r²SCAN+rVV10 predicts that NiV2Te5 in Cmcm has a states at Fermi level with spin-orbit coupling of 0.68 per eV per atom. r2SCAN meta-GGA gives Mg3Pd in P63cm, no. 185 a resistivity at 300 K of 13 μΩ cm.